DFT results

Compound; Space group; Method; Result
CoIr3Ge2Si2; P4mm; PBEsol; "unit cell volume (8 atoms) 110.4 Å³; volume per atom 13.80 Å³"
Cs2Ni2O3F2; C2/m; PBE+U; unit cell volume (Z = 4) 723.6 Å³
Ag2Te3S; Cc; HSE06; "unit cell volume 725.8 Å³; number of formula units Z 4"
Sr7Mn3F20; R-3m; r2SCAN+U; "unit-cell volume (hexagonal axes) 1333 Å³; number of atoms in the cell 90"
Rb2LiMoCl6; Fm-3m; r2SCAN+U+rVV10; "cell volume V (Z = 4) 994.4 Å³; volume per atom 24.86 Å³"
ZnGa5Se6; P-3m1; r2SCAN+D4; "cell volume V 588.0 Å³; number of formula units Z 2"
Nowotny–Juza lithium zinc arsenide; -; PET-OMat-S (machine-learned potential); "volume of the unit cell 212.1 Å³; number of atoms in the cell 12"
BaMgF4; Cmc21; r2SCAN; "cell volume V 347.5 Å³; number of formula units Z 4; volume per atom 14.48 Å³"